Calculated properties

Compound; Space group; System; Method; Result; experimental value
rhombohedral Cd2Ti3; R-3m; with the lattice vectors of Ti3Al2; DFT-PBEsol; lowest zone-center optical phonon frequency (negative if imaginary) 126.1 cm-1; -
orthorhombic HfSi; Cmcm; -; DFT (r2SCAN); lowest zone-center optical phonon frequency (negative if imaginary) 117.9 cm-1; -
monoclinic Al3AsBP3; Pm; -; DFT (r2SCAN); lowest zone-center optical phonon frequency (negative if imaginary) 90.60 cm-1; -
Sr2Ir2GaSn; P4mm; -; DFT-PBEsol; "lowest zone-center optical phonon frequency (negative if imaginary) 81.06 cm-1; phonon-limited in-plane resistivity ρab at 300 K 52.08 μΩ·cm; phonon resistivity ρph parallel to c at T = 300 K 49.68 μΩ·cm; EPC constant λ 0.366; electron mean free path (EMFP) at 300 K 4.861 nm"; -
tetragonal As2SnZn; P-4m2; -; DFT (r2SCAN); "lowest zone-center optical phonon frequency (negative if imaginary) 63.52 cm-1; orientation-averaged phonon thermal conductivity at 300 K 21.08 W/m·K; lattice thermal conductivity perpendicular to the c axis at 300 K 22.14 W/m·K; phonon thermal conductivity along the c-axis at 300 K 18.96 W/m·K; orientation-averaged phonon thermal conductivity at 300 K for isotopically pure material 21.78 W/m·K"; "As2SnZn (I-42d): thermal conductivity 7.4 W/(m K) (298 K); As2SnZn (chalcopyrite, I-42d): thermal conductivity 15 W/(m K) (300 K)"
cubic HfInIrMg; F-43m; -; DFT (LDA); lowest zone-center optical phonon frequency (negative if imaginary) 130.9 cm-1; -
monoclinic LuO4Ta; P2/c; -; DFT (r2SCAN); lowest zone-center optical phonon frequency (negative if imaginary) 93.22 cm-1; -
hexagonal HfTe2; P63mc; -; r²SCAN+D3(BJ); lowest zone-center optical phonon frequency (negative if imaginary) 15.99 cm-1; -
trigonal Hg6S2Se3Te; P3m1; -; PET-OMat-S (machine-learned potential); lowest zone-center optical phonon frequency (negative if imaginary) 16.68 cm-1; -
rhombohedral Al2Ga2N5Y; R3m; -; SevenNet-l3i5 (machine-learned potential); lowest zone-center optical phonon frequency (negative if imaginary) 46.22 cm-1; -
rhombohedral Ag2SrZn; R3m; -; DFT-PBEsol; "lowest zone-center optical phonon frequency (negative if imaginary) 58.53 cm-1; phonon-limited in-plane resistivity ρab at 300 K 10.43 μΩ·cm; phonon resistivity ρph parallel to c at T = 300 K 36.27 μΩ·cm; EPC constant λ 0.414; electron mean free path (EMFP) at 300 K 9.809 nm"; -
orthorhombic O3RuSr; Imma; -; PET-OMat-S (machine-learned potential); lowest zone-center optical phonon frequency (negative if imaginary) 53.06 cm-1; -